{"formula": "Al3Cu6NbTi2", "sg": "#123", "case": "(001) biaxial strain, ε = -1.5%", "xc": "PBEsol", "lattice parameter a [Å]": 2.798, "c-axis length [Å]": 20.37, "theoretical density [g/cc]": 6.775, "mean nearest-neighbour distance [Å]": 2.564, "shortest Ti–X distance (X in the first shell) [Å]": 2.668, "maximum distance from Ti to its first-shell neighbors [Å]": 2.798}
{"formula": "c-boron nitride", "xc": "revPBE+D3", "lattice parameter a [Å]": 3.602, "observed": "a = 3.615 Å (cubic (fcc))"}
{"formula": "Sr2ZnGa2", "sg": "C2/m", "xc": "r²SCAN", "lattice parameter a [Å]": 10.96, "length of lattice vector b [Å]": 4.776, "c-axis length [Å]": 11.33}
{"formula": "SrHfV2O8", "sg": "P-3m1", "xc": "r²SCAN", "lattice parameter a [Å]": 5.598, "c-axis length [Å]": 6.880, "theoretical density [g/cc]": 4.411, "mean nearest-neighbour distance [Å]": 1.803}